Computed values

Formula; Symmetry; System; Functional; Remark; Result
Y₂MgHfO₆; R3; -; r²SCAN; -; "quadrupole coupling size (Hf) 660 MHz; highest NQR line (Hf) 141 MHz"
CsCuSe₄; P2₁2₁2₁; neutral copper self-interstitial (Cuᵢ), 48-atom cell, μ_i = μ_i(pure element); r²SCAN; doubtful; formation energy 0.65 eV
Ho3ScO6; R-3; -; r²SCAN; -; "shear modulus 71.1 GPa; Young's modulus 186 GPa; Poisson ratio 0.31; density 7.63 g/cm³; hydrostatic bulk modulus 164 GPa; universal anisotropy index 0.27"
PtIn₅; I4/mcm; neutral indium-site vacancy (V_In) (10-fold site), 24-atom supercell; r²SCAN; -; "mean outward shift of the defect site's first shell of neighbours -0.161 Å; largest shift of a host atom 0.221 Å"